Computed values

r2SCAN gives Hf₂CN (space group C2/m, no. 12) a unit cell volume (Z = 4) of 191.5 Å³.
r2SCAN gives Mn4Pt2CuAg (space group C222) (remark: not the ground state) a unit cell volume of 239.5 Å³ and a number of atoms in the cell of 16.
r2SCAN gives HfMo₂ (space group P6₃/mmc, no. 194) a unit cell volume (Z = 8) of 430.3 Å³ and a volume per atom of 17.93 Å³.
r2SCAN gives Eu₃Os₄Ge₁₃ (space group Pm3̄n, no. 223) a unit cell volume of 759.6 Å³ and a number of atoms in the cell of 40.
PBEsol predicts that CsLi2Br3 (space group P-4m2) has a unit cell volume (Z = 1) of 173.8 Å³.
r2SCAN predicts that MoPd₂ (space group Immm, no. 71) has a unit cell volume (6 atoms) of 88.80 Å³ and a volume per atom of 14.80 Å³.
r2SCAN+rVV10 predicts that Co₂AlGa₂ (space group P3̄m1, no. 164) has a unit cell volume (5 atoms) of 66.02 Å³.
HSE06 predicts that MnGe₄ (space group Im3̄m, no. 229) (remark: doubtful) has a unit cell volume (10 atoms) of 192.9 Å³.
PBEsol gives Ru4Co5Ir3 (space group C2) a unit cell volume (Z = 2) of 292.5 Å³.
r2SCAN predicts that AgF (space group P6₃/mmc, no. 194) has a unit cell volume (Z = 2) of 56.68 Å³.
r2SCAN+U+rVV10 gives LiMnRuBr6 (space group C2) a unit cell volume of 467.3 Å³ and a number of formula units Z of 2.
r2SCAN gives Ba₆Tc₂ON₆ (space group R3̄, no. 148) a unit cell volume (hexagonal axes) of 988.2 Å³, a number of formula units Z of 3 and a volume per atom of 21.96 Å³.
PBEsol predicts that Zr₄CdGeC₂ (space group P6̄m2, no. 187) has a unit cell volume (Z = 1) of 136.1 Å³ and a volume per atom of 17.01 Å³.
r2SCAN predicts that Fe₂Ni₉Sn (space group P4/mmm, no. 123) has a unit cell volume (12 atoms) of 137.4 Å³ and a volume per atom of 11.45 Å³.
r2SCAN predicts that FeNb₃S₆ (space group P6₃22, no. 182) has a unit cell volume (Z = 2) of 357.2 Å³.
PBE+D3 gives Ga₂InAlP₄ (space group P3m1, no. 156) a unit cell volume of 177.0 Å³ and a number of formula units Z of 1.